CaScPt2 (Amm2)
functional: HSE06
electronic DOS in a window of about ±0.4 eV centered on the Fermi energy: 0.394 states/eV per atom

Ta2MnPd9 (I4/mmm), under uniaxial strain of +1.2% in the [100] direction
functional: r2SCAN+rVV10
remark: not the ground state
electronic DOS in a window of about ±0.4 eV centered on the Fermi energy: 0.494 states/eV per atom
spin polarization near the Fermi level: 6.80 %
highest spin moment of any atom: 4.428 μ_B

CuSbF6 (R-3)
functional: EV93
electronic DOS in a window of about ±0.4 eV centered on the Fermi energy: 0.488 states/eV per atom
highest spin moment of any atom: 0.074 μ_B

TaZr3Ti2N6 (P-3m1)
functional: HSE12
electronic DOS in a window of about ±0.4 eV centered on the Fermi energy: 0.310 states/eV per atom